First-principles data

## LuInO<sub>3</sub> (Pnma, no. 62)
r2SCAN shifted to the HSE06 gap results
long-wavelength index of refraction: 2.01
ε<sub>inf</sub>: 4.03
refractive index n (λ = 589 nm): 2.04
long-wavelength Δn: 0.032
birefringence (λ = 589 nm): 0.033
Abbe coefficient: 39

## LaPrZr<sub>2</sub>O<sub>7</sub> (Imma, no. 74)
r2SCAN shifted to the HSE06 gap results
long-wavelength index of refraction: 2.03
ε<sub>inf</sub>: 4.11
refractive index n (λ = 589 nm): 2.07
long-wavelength Δn: 0.001
birefringence (λ = 589 nm): 0.001
Abbe coefficient: 40

## KIrCl6 (C2/c)
r2SCAN+rVV10 shifted to the HSE06 gap results
long-wavelength index of refraction: 2.51
ε<sub>inf</sub>: 6.28
refractive index n (λ = 589 nm): 1.92
long-wavelength Δn: 0.428
birefringence (λ = 589 nm): 0.866
lowest photon energy with direct absorption coefficient α<sub>dir</sub> ≥ 1 μm⁻¹: 1.22 eV

## AlNSeBr<sub>3</sub> (P2<sub>1</sub>/c, no. 14)
r2SCAN+rVV10 shifted to the HSE06 gap results
long-wavelength index of refraction: 2.03
ε<sub>inf</sub>: 4.12
refractive index n (λ = 589 nm): 2.21
long-wavelength Δn: 0.336
birefringence (λ = 589 nm): 0.563
lowest photon energy with direct absorption coefficient α<sub>dir</sub> ≥ 1 μm⁻¹: 2.71 eV

## Sr<sub>2</sub>AcNpN<sub>4</sub> (P2/m, no. 10)
r2SCAN shifted to the HSE06 gap results
long-wavelength index of refraction: 2.71
ε<sub>inf</sub>: 7.33
refractive index n (λ = 589 nm): 2.97
long-wavelength Δn: 0.219
birefringence (λ = 589 nm): 0.398
lowest photon energy with direct absorption coefficient α<sub>dir</sub> ≥ 1 μm⁻¹: 1.19 eV

## TlMnSbI6 (P312)
r2SCAN+U+rVV10 shifted to the HSE06 gap results
long-wavelength index of refraction: 2.46
ε<sub>inf</sub>: 6.08
refractive index n (λ = 589 nm): 2.76
long-wavelength Δn: 0.042
birefringence (λ = 589 nm): 0.069
lowest photon energy with direct absorption coefficient α<sub>dir</sub> ≥ 1 μm⁻¹: 2.77 eV

## Li2AtBr (P3m1)
r2SCAN+rVV10 shifted to the HSE06 gap results
long-wavelength index of refraction: 1.82
ε<sub>inf</sub>: 3.32
refractive index n (λ = 589 nm): 1.87
long-wavelength Δn: 0.006
birefringence (λ = 589 nm): 0.005
Abbe coefficient: 26

## K<sub>2</sub>Li<sub>2</sub>PdO<sub>4</sub> (C2/m, no. 12)
r2SCAN shifted to the HSE06 gap results
long-wavelength index of refraction: 2.14
ε<sub>inf</sub>: 4.59
refractive index n (λ = 589 nm): 2.27
long-wavelength Δn: 0.258
birefringence (λ = 589 nm): 0.319
Abbe coefficient: 11